Simulation summary

compound & symmetry & method & remark & result \\
\hline
Ac$_{2}$SH$_{4}$ & R$\bar{3}$m, rhombohedral & PBEsol & - & volume of the unit cell (hexagonal axes, Z = 3) 335.0 Å³ \\
Zr$_{3}$CN$_{2}$ & P6$_{3}$/mmc, hexagonal & r2SCAN & - & volume of the unit cell 149.0 Å³; number of atoms in the cell 12 \\
HfTi3NbN5 & I4mm & PBEsol & - & volume of the unit cell 200.9 Å³; number of atoms in the cell 20 \\
ZrNi2 & I4/mmm & EAM (force field) & doubtful: it relaxed to a cell whose proportions differ from the given one's by over 8% & volume of the unit cell (6 atoms) 82.59 Å³; volume per atom 13.76 Å³ \\
Rb$_{3}$SbSe$_{4}$ & I$\bar{4}$3m, cubic & LDA & - & volume of the unit cell 515.5 Å³; number of formula units Z 2 \\
B20 FeSi & - & SevenNet-l3i5 (machine-learned potential) & - & volume of the unit cell (Z = 4) 88.14 Å³ \\
ZrHf$_{3}$CN$_{3}$ & R3m, rhombohedral & LDA & - & volume of the unit cell (hexagonal axes) 276.6 Å³; number of atoms in the cell 24 \\
SnNi$_{3}$CoY & P2/m, monoclinic & PBEsol & - & volume of the unit cell 88.00 Å³; number of formula units Z 1 \\
S$_{4}$I & P2$_{1}$/m, monoclinic & r2SCAN+D4 & - & volume of the unit cell 614.4 Å³; number of formula units Z 4 \\
ZrU$_{2}$Rb$_{3}$Se$_{6}$ & C2/m, monoclinic & r2SCAN+rVV10 & - & volume of the unit cell (Z = 2) 719.8 Å³ \\
rutile MnF$_{2}$ & P4$_{2}$/mnm, tetragonal & PET-OMATPES (a learned potential that was trained on r2SCAN), at its own relaxed structure and not DFT's & - & volume of the unit cell (6 atoms) 78.36 Å³ \\
C$_{4}$H$_{9}$PO$_{4}$S & Pc, monoclinic & rVV10 & - & volume of the unit cell (Z = 2) 410.0 Å³ \\
Ruddlesden-Popper HfSr$_{2}$O$_{4}$ & I4/mmm, tetragonal & r2SCAN & - & volume of the unit cell 212.3 Å³; number of atoms in the cell 14 \\
RhPt & R-3m & PBEsol & - & volume of the unit cell (hexagonal axes) 85.57 Å³; number of atoms in the cell 6; volume per atom 14.26 Å³ \\
Cu2Sc2STe3 & C2 & MACE-MPA-0 (machine-learned potential) & - & volume of the unit cell 378.5 Å³; number of formula units Z 2; volume per atom 23.66 Å³ \\
CuAl3 & P4/mmm & LDA & - & volume of the unit cell 56.97 Å³; number of formula units Z 1 \\
Mo$_{2}$PtNbS$_{8}$ & P$\bar{6}$m2, hexagonal & rVV10 & - & volume of the unit cell (12 atoms) 231.7 Å³; volume per atom 19.31 Å³ \\
zinc blende BN & - & r2SCAN & - & volume of the unit cell (8 atoms) 47.17 Å³ \\
In5GaSn2 & Pbam & r2SCAN & - & volume of the unit cell 409.4 Å³; number of formula units Z 2 \\
ordered Cd$_{2}$SnS$_{0.5}$Te$_{2.5}$ & P3m1, trigonal & LDA & - & volume of the unit cell 317.7 Å³; number of atoms in the cell 12 \\
3R-InCuO$_{2}$ & - & PBE & - & volume of the unit cell (hexagonal axes) 173.9 Å³; number of atoms in the cell 12 \\
PtCa$_{2}$O$_{4}$ & Pbam, orthorhombic & PBEsol & - & volume of the unit cell 173.2 Å³; number of formula units Z 2; volume per atom 12.37 Å³ \\
filled skutterudite Fe$_{4}$CeP$_{12}$ & - & PBEsol & - & volume of the unit cell (34 atoms) 457.3 Å³; volume per atom 13.45 Å³ \\
Sn$_{3}$GeS$_{4}$ & Pm, monoclinic & r2SCAN+rVV10 & - & volume of the unit cell 189.8 Å³; number of formula units Z 1 \\
Ce2PtRh5B2 & I4/mmm & PBEsol & - & volume of the unit cell 297.4 Å³; number of formula units Z 2 \\
ordered Sc$_{0.25}$In$_{0.25}$Al$_{0.5}$N & Pm, monoclinic & r2SCAN & - & volume of the unit cell 99.69 Å³; number of atoms in the cell 8 \\
GaSb & Pa$\bar{3}$, cubic & PBEsol & - & volume of the unit cell (16 atoms) 415.6 Å³ \\
GaBeCuSe$_{3}$ & I$\bar{4}$2d, tetragonal & r2SCAN & - & volume of the unit cell (Z = 8) 970.1 Å³ \\
Cu$_{3}$Si & Pm$\bar{3}$m, cubic & r2SCAN & - & volume of the unit cell (Z = 1) 46.52 Å³; volume per atom 11.63 Å³ \\
HgCd3Nb4O14 & C2 & r2SCAN & - & volume of the unit cell (44 atoms) 568.9 Å³; volume per atom 12.93 Å³ \\
MgS & P3m1 & r2SCAN & - & volume of the unit cell (Z = 14) 635.3 Å³ \\
ZrCuN$_{2}$ & P6$_{3}$/mmc, hexagonal & r2SCAN & - & volume of the unit cell 110.4 Å³; number of atoms in the cell 8 \\